DFT-r2SCAN gives DyPdSn [No. 62] a Sn 5p orbital occupancy per atom of 3.0 and an occupied Sn 5p band center relative to the Fermi level of -2.64 eV.